DFT results

ZnSc2O4 (Fd-3m)
functional: r2SCANh
volume of the unit cell (Z = 8): 661.9 Å³

ordered Mg0.5Hg0.5O (#15)
functional: HSE06 hybrid DFT
unit cell volume (16 atoms): 209.8 Å³
volume per atom: 13.11 Å³